NaTiGe(PO4)3 (R-3) by r2SCAN meta-GGA => NN P–O separation 1.52 Å, NN Ge–O separation 1.86 Å, NN Ti–O separation 1.90 Å, NN Na–O separation 2.42 Å
B1 Ir2 Ru1 Y1 (P4/mmm) by r2SCAN meta-GGA => number of electrons in occupied 4d states per Y atom 2.1, barycentre of the filled part of the Y 4d band referenced to the Fermi energy -2.81 eV, number of electrons in occupied 4d states per Ru atom 7.3, barycentre of the filled part of the Ru 4d band referenced to the Fermi energy -2.20 eV, number of electrons in occupied 5d states per Ir atom 7.9, barycentre of the filled part of the Ir 5d band referenced to the Fermi energy -3.16 eV
As4 Cu4 S3 Se1 Si4 (R3m), H interstitial defect (H_i) by r2SCAN, against HSE06's band edges => donor depth below E_c 0.54 eV, ionization energy of the deepest defect level, measured from the nearer band edge 0.31 eV, energy of the defect's acceptor level (E_VBM = 0) 0.31 eV, ΔE_form(H_i, q = +1) at the VBM 1.54 eV
Ge2 Se3 (Pnma) by r2SCAN+rVV10 => crystal density 5.36 g/cm³, formation energy ΔE_cp relative to the most competing phases 94 meV atom⁻¹, energy of cohesion 3.43 eV atom⁻¹, D(E_F) 0.02 per eV per atom
Bi4 O6 S4 (P-1) by r2SCAN+rVV10 => average volume per atom 20.3 A^3/atom
CaPdTe (P63/mmc), holes by HSE06+SOC => 900 K Seebeck coefficient when doped to 1e+18 carriers per cubic centimeter 81 uV/K, 900 K Seebeck coefficient when doped to 1e+19 carriers per cubic centimeter 187 uV/K, 900 K Seebeck coefficient when doped to 1e+20 carriers per cubic centimeter 129 uV/K
Li3 Lu2 Pt3 Sc1 Sn3 (Imm2) by PET-OMAD-S (machine-learned potential) => formation energy from the elements -0.91 eV atom⁻¹
La2 Rh3 Sn4 Zn1 (P-4m2) by r2SCAN meta-GGA => CIE L* 75, CIELAB a* 0.00, b* coordinate in CIELAB colour space 9, CIELAB chroma C* 9
Ag3 F1 O4 S1 (P-43m) by DFT (PBEsol) => average volume per atom 13.5 A^3/atom
Bi1 Ir1 P1 (P21/c), valence-band holes by HSE06+SOC => 900 K Seebeck coefficient when doped to 1e+18 carriers per cubic centimeter 53 uV/K, 900 K Seebeck coefficient when doped to 1e+19 carriers per cubic centimeter 212 uV/K, 900 K Seebeck coefficient when doped to 1e+20 carriers per cubic centimeter 266 uV/K, 900 K Seebeck coefficient when doped to 1e+21 carriers per cubic centimeter 111 uV/K
Cd4 Mg1 S2 Se3 (Imm2), (001)-plane biaxial strain: +3%, cell clamped out of plane by DFT (PBEsol) (remark: doubtful) => mean clamped-ion dielectric constant 6.766, static refractive index n(0) averaged over directions 2.601
Ag1 Ba4 Li3 P4 (Imm2) by HISS+SOC => computed direct band gap 1.792 eV
KMo3Se3 (P63/m) by HSE06+SOC => S (undoped, 300 K) -2 uV/K, S (undoped, 600 K) -3 uV/K, S (undoped, 900 K) -4 uV/K
Fe1 Si3 Y1 (I4mm) by r2SCAN meta-GGA => V_zz at the Y nucleus 2.21 ×10²¹ V/m², EFG asymmetry parameter η at the Y site 0.00, V_zz at the Fe nucleus -0.81 ×10²¹ V/m², EFG asymmetry parameter η at the Fe site 0.00
As1 O5 Sb1 (C2/c) by HSE06 hybrid DFT => computed VBM–CBM gap 4.09 eV
Cd1 F6 Sn1 (P312) by r2SCAN+D3(BJ) => total (electronic + ionic) dielectric constant 5.9
As1 Ir2 Sb1 Zr2 (Pm) by r2SCAN meta-GGA => number of electrons in occupied 4d states per Zr atom 3.0, occupied Zr 4d band centre relative to the VBM -2.26 eV, number of electrons in occupied 5d states per Ir atom 8.1, occupied Ir 5d band centre relative to the VBM -2.77 eV, number of electrons in occupied 5s states per Sb atom 1.5, occupied Sb 5s band centre relative to the VBM -10.14 eV
Mg1 O3 Se1 (Pnma), F substitutional on O (F_O), Wyckoff 8d, x = 0.18, y = 0.08, z = 0.36 by r2SCAN with HSE06 band edges => zero-phonon line energy E_ZPL for capture of an electron by the defect with charge +1 3.20 eV, E_rel (e⁻ capture at q = +1) 1.87 eV, average phonon energy for electron capture in charge state +1 35 meV, lower-bound estimate of the Huang–Rhys parameter S for electron trapping in charge state +1 54.0, configuration-coordinate crossing-point barrier for electron capture by the +1 charge state 0.23 eV, PL peak position for radiative electron capture by the +1 charge state 1.33 eV
Ge3 V2 Zr3 (P63/mcm) by r2SCAN meta-GGA (remark: The state that began with all its spins parallel has lost its moments, and lies 117 meV per spin above this order in r2SCAN, which is far less than parallel spins do in the model. So its spins don't follow the model, and none of these values can be relied on) => mean V spin magnetic moment including the spin polarization it induces 1.39 μB
DyNi4B (P6/mmm) by r2SCAN meta-GGA => ρ(300 K) 18.0 μΩ-cm
TaVC2 (R-3m) by r2SCAN meta-GGA => average volume per atom 10.1 A^3/atom
Rb2FeF5 (P4/mmm), +3% uniaxial strain along [001] by DFT (PBEsol) => strain energy 4.198 meV atom⁻¹, σ (uniaxial, tension positive) 2.354 GPa
Al1 As3 Ba3 (Pnma) by r2SCAN+rVV10 => NN Al–As separation 2.48 Å, NN Ba–As separation 3.19 Å
As4 Be1 Ge2 Mg1 (I-4) by PBEsol+D3 => average volume per atom 21.6 A^3/atom